Computed values

- Ga2AlAsP2 in C2221: GFN1-xTB (tight binding) unit-cell volume (24 atoms) 536.0 Å³
- Sr$_2$ZnCdO$_2$Se$_2$ in Cm: SevenNet-0 (machine-learned potential) unit cell volume 369.8 Å³, number of atoms in the cell 16
- MoNbO$_4$ in P-42$_1$m: LDA unit cell volume 132.9 Å³, number of formula units Z 2
- InSbSeTe$_2$ in R3m: rev-vdW-DF2 unit cell volume (hexagonal axes) 451.8 Å³, number of formula units Z 3
- NbFe2B4 in Immm: r2SCAN unit cell volume 121.5 Å³, number of formula units Z 2
- SrPbAl4O2(BO3)4 in P-1: r2SCAN volume of the unit cell 590.9 Å³, number of formula units Z 2, volume per atom 12.31 Å³
- Mn$_5$Ge$_2$Si in Cmcm: r2SCAN cell volume V (Z = 4) 431.7 Å³, volume per atom 13.49 Å³
- TiRh$_4$Zn$_2$Al in P4/mmm: r2SCAN cell volume 108.0 Å³, number of formula units Z 1
- HfZr$_3$O$_8$ in I-42m: SevenNet-0 (machine-learned potential) unit cell volume 279.2 Å³, number of formula units Z 2
- Ca2Be2ZrN4 in P21/c: r2SCAN unit-cell volume (Z = 2) 208.4 Å³
- Zr$_2$NbReS$_8$ in Imm2: rVV10 volume of the conventional unit cell 499.7 Å³, number of atoms in the cell 24
- Cu2Co3PtAl2 in Pmmm: PBEsol (remark: doubtful: it relaxed to a cell whose proportions differ from the given one's by over 8%) unit-cell volume 95.38 Å³, number of formula units Z 1
- MoPt$_8$ in I4/mmm: r2SCAN+SOC volume of the conventional unit cell (Z = 2) 274.3 Å³
- BaCaCo2Si2 in Pmma: r2SCAN conventional cell volume (12 atoms) 274.2 Å³
- Sc8Si in I4/mmm: HSE12 (remark: doubtful: it relaxed to a cell whose proportions differ from the given one's by over 8%) cell volume (18 atoms) 420.3 Å³, volume per atom 23.35 Å³
- ordered In$_{0.5}$Ga$_{0.5}$Sb in P3m1: PBEsol conventional cell volume 126.3 Å³, number of atoms in the cell 4
- Ti2MoZn in P4/mmm: r2SCAN unit cell volume (Z = 1) 62.72 Å³, volume per atom 15.68 Å³
- lithium aluminate in P-3m1: r2SCAN unit cell volume 193.2 Å³, number of formula units Z 6
- BaSr$_2$CoO$_5$ in I4/mcm: r2SCAN cell volume V (Z = 4) 552.2 Å³, volume per atom 15.34 Å³
- Li$_3$Nb$_2$VCo$_3$Al$_3$ in Cc: PBEsol cell volume V (48 atoms) 614.0 Å³
- Na3TeH in Pm-3m: r2SCAN volume of the conventional unit cell (5 atoms) 104.4 Å³
- simple hexagonal tin: PET-MAD-S 1.6 (machine-learned potential) unit cell volume 27.44 Å³, number of atoms in the cell 1, volume per atom 27.44 Å³
- BaSi$_7$N$_{10}$ in P1: r2SCAN cell volume V 201.8 Å³, number of atoms in the cell 18
- beta-germanium disulfide: HSEsol volume of the conventional unit cell (Z = 16) 1321 Å³, volume per atom 27.53 Å³
- BaY$_2$O$_2$ in I4/mmm: HSE06 unit cell volume (10 atoms) 290.4 Å³, volume per atom 29.04 Å³
- CuC$_2$P$_3$ in Cmcm: rVV10 volume of the conventional unit cell 404.7 Å³, number of formula units Z 4, volume per atom 16.86 Å³
- ScTaC$_2$ in R-3m: r2SCAN conventional cell volume (hexagonal axes, Z = 3) 140.3 Å³
- NiCu$_3$ in R-3m: PBEsol volume of the unit cell (hexagonal axes, Z = 3) 132.5 Å³, volume per atom 11.04 Å³
- MoTeSe in Pnnm: r2SCAN volume of the unit cell (12 atoms) 293.4 Å³, volume per atom 24.45 Å³
- Zr8FeRh3 in C222: r2SCAN volume of the conventional unit cell 472.6 Å³, number of atoms in the cell 24, volume per atom 19.69 Å³
- Ta$_3$WB$_4$ in Amm2: r2SCAN volume of the conventional unit cell 175.7 Å³, number of atoms in the cell 16
- Nb2VSnH in Ama2: r2SCAN unit cell volume (Z = 4) 290.0 Å³